* Nb2Co3Ni3 (space group C222): LDA density of states within about 0.4 eV of the Fermi level 1.098 states/eV per atom, spin polarisation near the Fermi level -17.88 %, largest spin moment on one atom 0.621 μB, energy of mixing from NbCo3 and NbNi3 in the I4/mmm structure 17.41 meV/atom
* IrCa6Sr2 (space group Fm-3m, No. 225), palladium substitutional on iridium (Pd_Ir), 1-in-4 replacement: optB88-vdW density of states within about 0.4 eV of the Fermi level 0.922 states/eV per atom